r2SCAN+rVV10 run on K4Np3VTe8 (R-3m) finished: formation energy = -1.25 eV per atom
r2SCAN meta-GGA run on SrRuGa6 (P4/mmm) finished: formation energy = -0.35 eV per atom
r2SCAN+rVV10 run on Ba2LaAg5Se6 (C2/m) finished: formation energy = -1.21 eV per atom
PET-OMat-S (machine-learned potential) run on InGa2Al2P5 (Cm) finished: formation energy = -0.46 eV per atom
r2SCAN+rVV10 run on Y6ZrO12 (R-3) finished: formation energy = -3.64 eV per atom
r2SCAN meta-GGA run on Na2ZnRhF7 (Imma) finished: formation energy = -2.49 eV per atom
r2SCAN+rVV10 run on GaGeF7 (C2221) finished: formation energy = -2.71 eV per atom
r2SCAN meta-GGA run on BaPo (Fm-3m) finished: formation energy = -1.88 eV per atom